Computed values

AgCa$_2$Si (space group Fm$\bar{3}$m) was studied in HSE06, where its elastic constant C$_{44}$ equals 37.91 GPa and its ν (Hill average) equals 0.290.

Bi$_4$Se$_7$Sn (space group P$\bar{3}$m1) was studied in r2SCAN and r2SCAN+rVV10, where its maximum polar-mode LO frequency ω$_{LO}$ equals 179 cm⁻¹.

Within r2SCAN+rVV10, the (110) face of Cd$_4$Hg$_3$I$_2$Te$_6$ (space group Cm) is found to have a surface energy per unit area of 0.25 J/m2.

Within LDA, V4ZnAlC2 (space group P-6m2) is found to have a N(E) within ~0.2 eV of E$_F$ of 0.590 states/eV per atom.

Within r2SCAN+rVV10 with HSE06 band edges, a cubic ScSb (100)/cubic NaCl (100) Schottky contact (remark: this method failed a lab check: a barrier's change between two metals on one substrate) is found to have an E$_c$ − E$_F$ at the interface of 2.50 eV and an E$_F$ − E$_v$ at the interface of 4.18 eV.

Within r2SCAN+rVV10, AsNb$_2$Rb$_3$Se$_{11}$ (space group Cc) is found to have a formation energy from the elements of -0.87 eV atom⁻¹.

InZr$_5$ (space group Cmmm) was studied in PBEsol, where its theoretical VBM–CBM gap equals 0.00 eV.

Within r²SCAN, AsFeHf (space group Pnma) is found to have a modulus of rigidity of 77 GPa and a Young's modulus E of 196 GPa.

amorphous 23.8La$_2$O$_3$·23.1Al$_2$O$_3$·46.2ZrO$_2$·6.9Nb$_2$O$_5$ was studied in r²SCAN (remark: a learned potential made the glass), where its ε(0) equals 18.987.

Li4Tl3Pb (space group I4/mmm) was studied in r²SCAN, where its L* equals 97, its a* value equals 0.00, its CIELAB b* equals 1 and its CIELAB chroma equals 1.

Zn2GeAs4 (space group Pnma) was studied in r2SCAN shifted to the HSE06 gap, where its refractive index n (λ → ∞) equals 3.60, its electronic part of the relative permittivity (ε$_{el}$) equals 12.9, its refractive index at 589 nm equals 4.25, its birefringence in the long-wavelength limit equals 0.030, its refractive-index anisotropy at 589 nm equals 0.594 and its direct absorption onset at α = 1 μm⁻¹ equals 1.37 eV.

the In$_{0.9375}$Ga$_{0.0625}$P–In$_{0.75}$Al$_{0.25}$As$_{0.75}$P$_{0.25}$ heterointerface, strained to InP (001) was studied in HSE06 with spin–orbit coupling, where its conduction band lineup (In$_{0.75}$Al$_{0.25}$As$_{0.75}$P$_{0.25}$ measured from In$_{0.9375}$Ga$_{0.0625}$P) equals -0.010 eV, its valence band lineup (In$_{0.9375}$Ga$_{0.0625}$P measured from In$_{0.75}$Al$_{0.25}$As$_{0.75}$P$_{0.25}$) equals -0.239 eV, its theoretical E$_g$(In$_{0.9375}$Ga$_{0.0625}$P) equals 1.365 eV and its theoretical E$_g$(In$_{0.75}$Al$_{0.25}$As$_{0.75}$P$_{0.25}$) equals 1.116 eV.

Within r²SCAN, Ga$_4$Ir$_3$La$_2$Pd (space group P$\bar{4}$m2) is found to have a wavelength of the reflectance dip of 620 nm and a reflectivity at the dip wavelength of 49 %.

FrLuTe$_2$ (space group P6$_3$/mmc) was studied in PBEsol, where its lowest zone-centre optic mode frequency (negative when imaginary) equals 25.68 cm⁻¹, its average ε$_∞$ equals 7.316, its n$_∞$ (orientational average) equals 2.705 and its double refraction (n$_e$ − n$_o$) equals -0.203.

Within r²SCAN, BeCoW (space group Cmcm) (remark: with spin-orbit coupling) is found to have an energy relative to competing phases of 37 meV per atom.

Mg3Cd4Se7 (space group R3m) was studied in HSE12, where its effective mass of electrons equals 0.17 m0.

Within r2SCAN, at 300 K, Ga2Se5 (space group C2/c) is found to have a conduction-band density of states effective mass of 1.47 m0 and a DOS effective mass m$_d$* for holes of 1.55 m0.

C20H24N2O6 (space group P-1) was studied in r2SCAN+rVV10, where its n(C 2p) per atom summed over filled states equals 2.7, its DOS-weighted average of E − E$_{VBM}$ over occupied C 2p states equals -4.77 eV, its n(H 1s) per atom summed over filled states equals 0.7, its DOS-weighted average of E − E$_{VBM}$ over occupied H 1s states equals -5.30 eV, its n(O 2p) per atom summed over filled states equals 4.7 and its DOS-weighted average of E − E$_{VBM}$ over occupied O 2p states equals -3.34 eV.

Within r²SCAN, ZrRh4Zn2In (space group P4/mmm) is found to have a resistivity–mean free path product along the worst axis of 26.9 ×10⁻¹⁶ Ω m².

Within r²SCAN, the (103) face of Ag$_2$Zn (space group I4/mmm) (top layer Ag$_2$Zn, then Ag$_2$Zn) is found to have a surface energy per unit area of 0.94 J/m2.

P42/mnm IrO2(110) on Pm-3m KZnF3(100) was studied in r2SCAN+rVV10 with HSE06 band edges (remark: this method failed a lab check: a barrier's change between two metals on one substrate), where its E$_c$ − E$_F$ at the interface equals 3.10 eV and its E$_F$ − E$_v$ at the interface equals 3.28 eV.

Within r²SCAN, GeNi$_9$Sb$_2$ (space group P4/mmm) (-1% [001] uniaxial strain) is found to have a lattice parameter along the a axis of 3.661 angstrom, a unit cell dimension c of 10.76 angstrom, a ρ of 9.720 g/cm^3, a mean nearest-neighbour (NN) spacing of 2.537 angstrom, a shortest Sb–X distance (X in the first shell) of 2.589 angstrom and a longest Sb bond length in the first coordination shell of 2.605 angstrom.

Ca2La2CuAgP4 (space group Cm) was studied in r²SCAN, where its lowest zone-centre optic mode frequency (negative when imaginary) equals 70.45 cm⁻¹.

Within r²SCAN, AlCu$_2$GaO$_4$ (space group P$\bar{3}$m1) is found to have a zz component of the Cu electric-field-gradient tensor in its principal axis system of -7.69 ×10²¹ V/m², an EFG asymmetry parameter η at the Cu site of 0.00, an abs(C$_Q$) for Cu of 40.9 MHz, a Cu NQR frequency ν$_{NQR}$ (highest line) of 20.5 MHz, a zz component of the Ga electric-field-gradient tensor in its principal axis system of 2.05 ×10²¹ V/m² and an EFG asymmetry parameter η at the Ga site of 0.00.

Mg$_5$PdY (space group Cmcm) was studied in r²SCAN, where its orbital-resolved DOS at E$_F$ for Y 4d (eV⁻¹ per Y atom) equals 0.94 and its orbital-resolved DOS at E$_F$ for Pd 4d (eV⁻¹ per Pd atom) equals 0.095.

Ca(SH)Cl (space group C2/m) was studied in HSE06, where its theoretical smallest direct band-gap energy E$_g$,dir equals 5.10 eV and its theoretical band-gap energy (incl. SOC) equals 5.02 eV.

Within PBEsol, Ba4Mg3Al (space group P4/mmm) (remark: without LO-TO splitting) is found to have an ω$_{max}$(Γ) of 165 cm⁻¹.

Within r2SCAN+rVV10, C$_4$H$_{10}$CuN$_{12}$ (space group P2$_1$/c) is found to have an elastic constant C$_{44}$ of 12.1 GPa, an elastic constant C$_{55}$ of 13.3 GPa, an elastic constant C$_{66}$ of 13.7 GPa, an elastic constant C$_{15}$ of 8.1 GPa, an elastic constant C$_{25}$ of -4.0 GPa and an elastic constant C$_{35}$ of 5.0 GPa.

Al$_4$As$_3$GaP$_2$ (space group I$\bar{4}$m2) was studied in GFN1-xTB (tight binding) (remark: without LO-TO splitting), where its ω$_{max}$(Γ) equals 400 cm⁻¹.

Ca$_5$O$_6$V (space group C2/m) was studied in r2SCAN+U, where its Néel temperature T$_N$ equals 6.4 K, its mean-field ordering temperature equals 13 K, its Curie–Weiss temperature equals -37 K, its energy width of the spin-wave spectrum equals 3.3 meV and its maximum magnon velocity equals 1.8 km s⁻¹.

Au$_6$InMn$_2$ (space group C2/m) was studied in r²SCAN, where its plasma frequency equals 6.25 eV, its Fermi-surface rms average of v$_F$ equals 8.66 ×10⁵ m/s, its figure of merit ρ$_{0λ}$ equals 12.1 ×10⁻¹⁶ Ω m², its lowest plasma frequency ω$_p$ equals 5.68 eV, its maximum plasma frequency equals 6.81 eV and its electrical resistivity times electron mean free path (ρ·λ) for transport along the best axis equals 10.1 ×10⁻¹⁶ Ω m².

Within r²SCAN, Sr4Rh3C5 (space group C2/m) is found to have a R at λ = 450 nm of 37 %, a R at λ = 550 nm of 37 %, a R at λ = 633 nm of 36 % and a R at λ = 650 nm of 35 %.